Simulation summary

Formula & Symmetry & Method & Refractive index at long wavelengths & Electronic permittivity & Refractive index at 589 nm & Birefringence at long wavelengths & Birefringence at 589 nm & Onset of direct absorption at 1 per μm [eV] \\
\hline
Mo5KO13 & P21, #4 & r2SCAN+U shifted to the HSE06 gap & 3.06 & 9.38 & 2.55 & 0.573 & 0.280 & 0.77 \\